First-principles data

AlIO<sub>3</sub>Ti [R-3, no. 148] | r2SCAN | calculated density 3.38 g/cm3 | crystal binding energy relative to isolated atoms 5.77 eV atom⁻¹
strontium metaniobate [Pmm2, no. 25] | r2SCAN | calculated density 4.94 g/cm3 | formation energy ΔE<sub>cp</sub> relative to the most competing phases 40 meV atom⁻¹ | crystal binding energy relative to isolated atoms 6.61 eV atom⁻¹; vs experiment: SrNb2O6 (monoclinic, P21/c): density = 5.11 g/cm³ (298 K)
GaPt<sub>2</sub>Rh [P4/nmm, no. 129] | PBE | calculated density 15.62 g/cm3 | formation energy ΔE<sub>cp</sub> relative to the most competing phases 104 meV atom⁻¹ | crystal binding energy relative to isolated atoms 5.16 eV atom⁻¹ | DOS at E<sub>F</sub> 0.95 per eV per atom
AuLuPt<sub>2</sub> [P4/mmm, no. 123] | r2SCAN | calculated density 18.37 g/cm3 | formation energy ΔE<sub>cp</sub> relative to the most competing phases 1 meV atom⁻¹ | crystal binding energy relative to isolated atoms 5.79 eV atom⁻¹ | DOS at E<sub>F</sub> 0.18 per eV per atom
barium iron niobate [P4/mmm, no. 123] | r2SCAN | calculated density 6.41 g/cm3 | formation energy ΔE<sub>cp</sub> relative to the most competing phases 15 meV atom⁻¹ | crystal binding energy relative to isolated atoms 6.06 eV atom⁻¹
B<sub>2</sub>C<sub>2</sub>La [P4/mbm, no. 127] | r2SCAN | calculated density 5.27 g/cm3 | formation energy ΔE<sub>cp</sub> relative to the most competing phases -94 meV atom⁻¹ | crystal binding energy relative to isolated atoms 6.83 eV atom⁻¹ | DOS at E<sub>F</sub> 0.18 per eV per atom
H<sub>6</sub>PtSr<sub>2</sub> [I4/mmm, no. 139] | r2SCAN | calculated density 5.50 g/cm3 | formation energy ΔE<sub>cp</sub> relative to the most competing phases 96 meV atom⁻¹ | crystal binding energy relative to isolated atoms 3.16 eV atom⁻¹
Hg<sub>2</sub>O<sub>4</sub>U [P2/m, no. 10] | r2SCAN+rVV10 | calculated density 9.54 g/cm3 | formation energy ΔE<sub>cp</sub> relative to the most competing phases 11 meV atom⁻¹ | crystal binding energy relative to isolated atoms 4.67 eV atom⁻¹
AlNb<sub>12</sub>Sb<sub>2</sub>Si [Fm-3, no. 202] | PBEsol | calculated density 8.46 g/cm3 | DOS at E<sub>F</sub> 1.31 per eV per atom
rubidium tetrafluoroborate [I-4, no. 82] | r2SCAN | calculated density 3.23 g/cm3 | formation energy ΔE<sub>cp</sub> relative to the most competing phases 28 meV atom⁻¹ | crystal binding energy relative to isolated atoms 4.97 eV atom⁻¹
AlCoNbRh [P4mm, no. 99] | PBEsol | calculated density 8.751 g/cm3 | mean NN distance 2.531 angstrom | a-axis lattice constant 2.825 angstrom | c-axis length 6.697 angstrom | mean distance d<sub>avg</sub> of the 14 nearest atoms from the Nb site 2.837 angstrom
Ruddlesden-Popper Ba2ZrO4 [I4/mmm] | r2SCAN+rVV10 | calculated density 6.08 g/cm3 | formation energy ΔE<sub>cp</sub> relative to the most competing phases -8 meV atom⁻¹ | crystal binding energy relative to isolated atoms 6.57 eV atom⁻¹
Li3NbO4 [P-43m] | r2SCAN | calculated density 3.26 g/cm3 | formation energy ΔE<sub>cp</sub> relative to the most competing phases 49 meV atom⁻¹ | crystal binding energy relative to isolated atoms 5.39 eV atom⁻¹
C<sub>3</sub>KSbZn [P-3m1, no. 164] | r2SCAN+rVV10 | calculated density 3.94 g/cm3 | formation energy ΔE<sub>cp</sub> relative to the most competing phases 71 meV atom⁻¹ | crystal binding energy relative to isolated atoms 4.93 eV atom⁻¹ | DOS at E<sub>F</sub> 0.23 per eV per atom
LiGe [P-6m2] | r2SCAN | calculated density 4.08 g/cm3 | crystal binding energy relative to isolated atoms 2.86 eV atom⁻¹ | DOS at E<sub>F</sub> 0.314 per eV per atom; vs experiment: LiGe (I41/a): density = 3.75 g/cm³
CaH<sub>5</sub>RhSr [P4/nmm, no. 129] | r2SCAN | calculated density 3.85 g/cm3 | formation energy ΔE<sub>cp</sub> relative to the most competing phases 0 meV atom⁻¹ | crystal binding energy relative to isolated atoms 3.30 eV atom⁻¹